When BaCu₄Ga₄ [I4/m, #87] is calculated with r²SCAN, the free-carrier plasma frequency is 2.83 eV, the root-mean-square Fermi velocity is 5.72 ×10⁵ m/s, the product of electrical resistivity ρ and carrier mean free path λ is 40.0 ×10⁻¹⁶ Ω m², the smallest principal plasma frequency is 2.30 eV, the largest principal value of ωp is 3.67 eV and the resistivity scaling figure of merit ρλ for the best axis is 27.1 ×10⁻¹⁶ Ω m². We ran r²SCAN on the (211) face of Cu₅Sc₅O₁₃ [P1, #1] (outermost layer O, subsurface 3 O, from the bulk band edges) and found that its conduction band minimum below the vacuum level is 4.71 eV. We ran DFT-LDA on GaAl4BAs6 [Cm] (remark: doubtful: it includes the strain energy of another functional's geometry) and found that its formation energy from the elements is -0.29 eV/atom. When NaPbClF₂ [Cmcm, #63] is calculated with HSE, the calculated direct band gap is 5.68 eV, the calculated band gap with SOC is 4.86 eV and the calculated Eg^dir (with SOC) is 5.24 eV.